We ran r²SCAN+U with 0 eV on Mn on barium manganate(V) [#166] (u: Mn 0) and found that its oxygen evolution overpotential η is 0.95 V, its reaction free energy of the OH* → O* step is 1.16 eV and its ΔG(*OH) is -0.26 eV.